{"compound": "Sr₂MgBiSb", "space_group": "Cmc2₁, #36", "method": "r2SCAN+rVV10 and r2SCAN", "elastic constant (C11) [GPa]": 79.4, "elastic constant (C12) [GPa]": 26.1, "elastic constant (C13) [GPa]": 23.9, "elastic constant (C22) [GPa]": 59.7, "elastic constant (C23) [GPa]": 22.6, "elastic constant (C33) [GPa]": 32.5}